DFT results

We ran MPB, on r2SCAN with the gap of HSE06 on chalcopyrite BeCN₂ and found that its lower wavelength bound of a waveguide's anomalous-dispersion regime is 415 nm.